{"formula": "trigonal ordered Ga0.5Al0.5P", "sg": "P3m1", "xc": "GGA-PBEsol", "lowest optical phonon at the zone centre (negative if imaginary) [cm⁻¹]": 85.70, "mean linear thermal expansion coefficient at 300 K [10⁻⁶/K]": 3.635, "thermal expansion coefficient across the c axis at 300 K [10⁻⁶/K]": 3.730, "thermal expansion coefficient along the c axis at 300 K [10⁻⁶/K]": 3.445, "mean Grüneisen parameter at 300 K": 0.537, "heat capacity at constant pressure at 300 K [J/(mol K)]": 42.56}
{"formula": "cubic ScMg4Rh6P6", "sg": "Im-3m", "xc": "a learned potential, quasi-harmonic to first order, at constant pressure, on a structure that the potential relaxed and DFT didn't", "heat capacity at constant pressure at 300 K by a learned potential [J/(mol K)]": 386}
{"formula": "alpha-AgGaO2", "case": "temperature: 300", "xc": "self-consistent phonons (a learned potential corrected by r2SCAN, on DFT's structure as the potential relaxed it when warm)", "vibrational free energy at 300 K by SCPH in a potential corrected to r2SCAN [meV per atom]": 28.3, "vibrational entropy at 300 K by SCPH in a potential corrected to r2SCAN [J/(mol K)]": 87.2, "temperature from which it is stable by SCPH in a potential corrected to r2SCAN [K]": 0.0}
{"formula": "trigonal LiYZnN2", "sg": "P3m1", "case": "element: Zn", "xc": "r2SCAN, harmonic", "ratio of the lowest phonon gap's upper edge to its lower (1 if there is no gap) by r2SCAN": 1.08, "zero-point energy by r2SCAN [meV per atom]": 63.8, "vibrational entropy at 298 K by r2SCAN [J/(mol K)]": 95.5, "mean frequency of Zn's vibrations by r2SCAN [cm⁻¹]": 169, "mean force constant of Zn by r2SCAN [N/m]": 137, "root-mean-square displacement of Zn along one axis at 0 K by r2SCAN [Å]": 0.0421}
{"formula": "tetragonal KCuAlF6", "sg": "P4mm", "xc": "a learned potential, harmonic, on a structure that the potential relaxed and DFT didn't", "ratio of the lowest phonon gap's upper edge to its lower (1 if there is no gap) by a learned potential": 1.14, "zero-point energy by a learned potential [meV per atom]": 55.9, "vibrational entropy at 298 K by a learned potential [J/(mol K)]": 207.0}
{"formula": "rock-salt SnAs", "xc": "GGA-PBE", "mean linear thermal expansion coefficient at 300 K [10⁻⁶/K]": 19.16, "mean Grüneisen parameter at 300 K": 2.234, "heat capacity at constant pressure at 300 K [J/(mol K)]": 51.24, "entropy at 298.15 K [J/(mol K)]": 88.42}
{"formula": "Li2FeSiO4", "sg": "P21", "xc": "a learned potential, harmonic, on a structure that the potential relaxed and DFT didn't", "ratio of the lowest phonon gap's upper edge to its lower (1 if there is no gap) by a learned potential": 1.24, "zero-point energy by a learned potential [meV per atom]": 83.0, "vibrational entropy at 298 K by a learned potential [J/(mol K)]": 121.6}
{"formula": "Li3FeMoO5", "sg": "P-1", "xc": "r2SCAN, harmonic", "ratio of the lowest phonon gap's upper edge to its lower (1 if there is no gap) by r2SCAN": 1.02, "zero-point energy by r2SCAN [meV per atom]": 66.3, "vibrational entropy at 298 K by r2SCAN [J/(mol K)]": 170}
{"formula": "wurtzite MgS", "sg": "P6_3mc", "measured": "MgS (Fm-3m): heat capacity 45.6 J/(mol K) (298 K)", "xc": "r2SCAN+rVV10, harmonic, at constant volume", "harmonic heat capacity at 298 K by r2SCAN [J/(mol K)]": 43.6}
{"formula": "monoclinic NO3Cl", "sg": "P2_1", "xc": "PET-MAD, harmonic (on a structure that the potential relaxed and DFT didn't)", "ratio of the lowest phonon gap's upper edge to its lower (1 if there is no gap) by a learned potential": 1.11, "zero-point energy by a learned potential [meV per atom]": 86.7, "vibrational entropy at 298 K by a learned potential [J/(mol K)]": 144.0, "harmonic heat capacity at 298 K by a learned potential [J/(mol K)]": 86.0}
{"formula": "rhombohedral ordered Mg0.5Zn0.5O", "sg": "R-3m", "xc": "GGA-PBEsol", "lowest optical phonon at the zone centre (negative if imaginary) [cm⁻¹]": 164.5, "mean linear thermal expansion coefficient at 300 K [10⁻⁶/K]": 11.78, "thermal expansion coefficient across the c axis at 300 K [10⁻⁶/K]": 11.68, "thermal expansion coefficient along the c axis at 300 K [10⁻⁶/K]": 11.96, "mean Grüneisen parameter at 300 K": 1.754, "heat capacity at constant pressure at 300 K [J/(mol K)]": 40.88}
{"formula": "tetragonal BaAcGaO4", "sg": "I4mm", "xc": "r2SCAN, harmonic, at constant volume", "harmonic heat capacity at 298 K by r2SCAN [J/(mol K)]": 148.4}
{"formula": "cubic Mg3Ir4Ge", "sg": "Im-3m", "xc": "PBEsol, quasi-harmonic to first order, at constant pressure, with the electrons' part, if any", "heat capacity at constant pressure at 300 K by PBEsol [J/(mol K)]": 186.4}
{"formula": "tetragonal ZrNi2Si2", "sg": "I4/mmm", "xc": "PET-OMAD-S (machine-learned potential)", "lowest optical phonon at the zone centre (negative if imaginary) [cm⁻¹]": 164.6, "mean linear thermal expansion coefficient at 300 K [10⁻⁶/K]": 9.365, "mean Grüneisen parameter at 300 K": 1.722, "heat capacity at constant pressure at 300 K [J/(mol K)]": 110.55, "entropy at 298.15 K [J/(mol K)]": 127.15}
{"formula": "hexagonal Y3CuGeSe7", "sg": "P6_3", "xc": "a learned potential, harmonic, on a structure that the potential relaxed and DFT didn't", "ratio of the lowest phonon gap's upper edge to its lower (1 if there is no gap) by a learned potential": 1.15, "zero-point energy by a learned potential [meV per atom]": 28.2, "vibrational entropy at 298 K by a learned potential [J/(mol K)]": 432}
{"formula": "Cr2AlC MAX phase", "measured": "heat capacity 84 J/(mol K) (ceramic, 298 K)", "xc": "a learned potential, quasi-harmonic to first order, at constant pressure, on a structure that the potential relaxed and DFT didn't", "heat capacity at constant pressure at 300 K by a learned potential [J/(mol K)]": 77.6}